Computed values

Ta4FeRu3 in I4/mmm; r2SCAN; average volume of tantalum atoms by Bader partitioning: 13.9 Å³; average volume of iron atoms by Bader partitioning: 13.2 Å³; average volume of ruthenium atoms by Bader partitioning: 18.3 Å³
Cs2B6H6 in Fm-3m, #225; r2SCAN; average volume of cesium atoms by Bader partitioning: 39.2 Å³; average volume of boron atoms by Bader partitioning: 8.5 Å³; average volume of hydrogen atoms by Bader partitioning: 13.8 Å³
FeMo2Se4 in P-1, #2; r2SCAN; average volume of iron atoms by Bader partitioning: 10.2 Å³; average volume of molybdenum atoms by Bader partitioning: 13.6 Å³; average volume of selenium atoms by Bader partitioning: 27.1 Å³
Y2NiRh3Ge4 in P-4m2; r2SCAN; average volume of yttrium atoms by Bader partitioning: 15.4 Å³; average volume of nickel atoms by Bader partitioning: 14.6 Å³; average volume of rhodium atoms by Bader partitioning: 20.3 Å³; average volume of germanium atoms by Bader partitioning: 16.5 Å³